First-principles data

MnO₆RuTl in P312, trigonal was studied in r2SCAN, where its maximum spin moment within an atomic sphere equals 2.45 μ_B.

Within PBEsol+DMFT, Al₂Fe₂Ir₂MnTi in P4̄m2, tetragonal is found to have a largest long-lived d-shell local moment in the paramagnetic state of 3.003 μ_B and a maximum equal-time d-shell moment of 3.278 μ_B.

Within r²SCAN+rVV10, amorphous In74Sn26 oxide (remark: a learned potential made the glass) is found to have a harmonic cV at 500 K of 0.419 kJ/(kg K) and a harmonic cV at 600 K of 0.431 kJ/(kg K).

Within r2SCAN, α-samarium sesquisulfide is found to have a G-modulus of 40 GPa and an elastic modulus (E) of 104 GPa.

ordered BaTe₀.₂₅Se₀.₂₅S₀.₅ in P2/m, monoclinic was studied in r²SCAN+rVV10, where its G-modulus equals 23.3 GPa, its elastic modulus (E) equals 58.7 GPa, its Poisson's coefficient ν equals 0.26, its crystallographic density Dx equals 4.73 g cm⁻³, its K equals 40.7 GPa and its universal anisotropy index (5G_V/GR + KV/KR − 6) equals 1.1.

Within r2SCAN, half-Heusler HfRuSb is found to have an elastic stiffness constant C11 of 238 GPa, an elastic stiffness constant C12 of 112 GPa and an elastic stiffness constant C44 of 44.8 GPa.

BeH₄Na₂ in Pnma, orthorhombic was studied in r2SCAN, where its H 1s electron count per atom (filled states) equals 1.2 and its normalized first moment of the occupied H 1s projected density of states about the VBM equals -1.58 eV.

Ge₂La₂Se in R3̄m, rhombohedral (at 8 GPa) was studied in LDA, where its volume equals 22.5 Å3/atom.

Within r2SCAN, Pd₂Zn in I4/mmm, tetragonal is found to have a CIELAB lightness L* of 82, a color coordinate a* of 0.00, a yellowness (b*) of 7 and a C* (CIELAB color) of 7.

F₆InSn in R3̄, rhombohedral was studied in PBEsol, where its volume equals 18.2 Å3/atom.

Within r²SCAN with HSE06 band edges, a native O interstitial in zircon-type yttrium orthoarsenate in I4₁/amd, tetragonal is found to have an unpaired-electron count n_unp at a net charge of +2 of 0.00, an unpaired-electron count n_unp at a net charge of +1 of 1, an unpaired-electron count n_unp at a net charge of 0 of 0.00, an unpaired-electron count n_unp at a net charge of -1 of 1 and an unpaired-electron count n_unp at a net charge of -2 of 0.00.

Within r2SCAN, Ni₂SbY₂ in P4/mbm, tetragonal is found to have a mean Bader effective charge QB of Y of 1.59 e, a mean Bader effective charge QB of Ni of -1.03 e and a mean Bader effective charge QB of Sb of -1.12 e.

Within r²SCAN+rVV10 with HSE06 band edges, Ge on As's site in As2SeS2 in P21/c (site 4e at 0.29 0.67 0.98) is found to have a zero-phonon energy for electron capture at a centre of charge 0 of 1.06 eV, a dFC (electron capture, initial charge state 0) of 0.35 eV, an average phonon energy ⟨ħω⟩ for electron trapping at a defect of charge 0 of 30 meV, a S (Huang–Rhys, lower bound) for e⁻ capture at q = 0 of 11.5, a classical barrier height Eb for radiationless electron capture at defect charge 0 of 0.36 eV and a photoluminescence peak energy for radiative recombination of a conduction-band electron with the defect in charge state 0 of 0.71 eV.

Te on As's site in skutterudite CoAs3 in Im-3 was studied in r²SCAN with HSE06 band edges (remark: further charges may be stable), where its ε(1+/0) − Ev equals 0.59 eV and its Ec − ε(1+/0) equals 0.02 eV.

Bᵢ diffusion in bulk 2H-tungsten(IV) sulfide (singly negative) was studied in r2SCAN, where its migration energy for two-dimensional diffusion in the (0 0 1) plane equals 1.57 eV and its upper-bound migration barrier for 3D percolation equals 2.07 eV.

Mg₅Ni₃O₈ in R3̄m, rhombohedral was studied in GW (G₀W₀@r²SCAN), where its calculated direct band gap equals 5.39 eV, its calculated SOC-corrected band gap equals 5.31 eV, its QP weight at the VBM equals 0.71 and its CBM quasiparticle weight Z equals 0.83.

Within r²SCAN+U, MnO₆PdTe in P312, trigonal is found to have a magnetization M of 0.00 μB/atom.

Within r²SCAN+rVV10, gallium fluoride (011̄2) on a magnesium titanate (011̄2) substrate is found to have a work of separation of 1.59 J m-2, a closest atomic contact across the interface of 1.89 Å and an interface dipole of 2.76 eV.

Within r2SCAN, the (100) surface of tetragonal MnFeAs in P4/nmm (ending in half a plane of MnFeAs over MnFeAs) is found to have a local magnetic moment of the topmost Mn atoms of 3.84 μ_B and a local magnetic moment of the topmost Fe atoms of 2.93 μ_B.

S₄SiZn₂ in I4̄2m, tetragonal was studied in G₀W₀@r²SCAN, before the exciton, where its one-shot GW bandgap before subtracting the exciton binding energy equals 4.61 eV.

Within r²SCAN+rVV10 with HSE06 band edges, a silver aluminum sulfide (103)/silver gallium sulfide (103) heterostructure, fit 4 (remark: not checked against measurements) is found to have a VBM of AgAlS₂ relative to AgGaS₂ of -0.37 eV and a CBM of AgAlS₂ relative to AgGaS₂ of 0.55 eV.

Within r2SCAN, K₂Mg₂O₇Si₂ in P3̄1m, trigonal (at 600 K) is found to have a median mean free path of heat-carrying phonons of 6.7 nm, a v_median of heat-carrying phonons of 4.1 km s⁻¹ and a median τph (heat carriers) of 1.7 ps.

Within r2SCAN, the Mössbauer signal from 189Os nuclei in hexagonal Laves phase Os₂Sc is found to have a mean isomer shift δ (vs. ¹⁸⁹Ir source) of -1.49 mm/s.

Within HSE06, a Nb substitutional on Ti in tetragonal lead(II) titanate (remark: further charges may be stable) is found to have an ε(1+/0) − Ev of 2.52 eV and an Ec − ε(1+/0) of 0.60 eV.

Within r2SCAN, W5Si3 in I4/mcm (at 300 K) is found to have a median mean free path of heat-carrying phonons of 65 nm, a v_median of heat-carrying phonons of 2.8 km s⁻¹ and a median τph (heat carriers) of 26 ps.

Within r2SCAN, calcium tantalum oxynitride (100) in Pmc2₁, orthorhombic (CaO termination above O and, on the other side, O termination above Ta) is found to have a surface energy γ̄ (mean of top and bottom surfaces) of 1.51 J m-2, an occupied surface-state energy relative to the VBM of 0.91 eV and a half the trace of the mean surface stress tensor (tensile positive) of 1.1 N/m.

CrCu₂Se₄ in I4̄2m, tetragonal was studied in r²SCAN+rVV10 and r²SCAN (remark: signs depend on the cell's orientation), where its piezoelectric charge coefficient d14 equals -8.0 pC/N and its piezoelectric charge coefficient d36 equals 3.0 pC/N.

Within r²SCAN0, ordered In₀.₂₅Ga₀.₇₅P₀.₇₅Sb₀.₂₅ in P3m1, trigonal (remark: doubtful) is found to have a calculated bandgap of 0.86 eV.

Within r2SCAN, AlCuPdTi in F4̄3m, cubic is found to have a formation energy of -0.57 eV atom⁻¹.

Cl₆K₂NaSb in P2₁/c, monoclinic was studied in r²SCAN+rVV10, where its E_above_hull equals 14 meV atom⁻¹, its atomization energy per atom equals 3.17 eV atom⁻¹, its crystallographic density Dx equals 2.63 g cm⁻³ and its formation energy with SOC equals -1.800 eV atom⁻¹.

Al₆Cu₂Ru (101̄0) in P3̄m1, trigonal (10.5 Å film) was studied in r²SCAN+SOC, where its mean density of states in a window of roughly ±0.2 eV centred on EF equals 0.430 states/eV per atom.

O₆PbRa₂Th in R3̄, rhombohedral was studied in r²SCAN + SOC, where its electronic band gap at the r2SCAN+SOC level equals 2.49 eV.